Calculated properties

Q: What does r²SCAN give for lithium scandium oxide (space group No. 141)?
A: The ρ_calc is 3.44 g/cm^3, the E_compound − E_competing phases is -67 meV/atom and the cohesion energy is 6.07 eV per atom.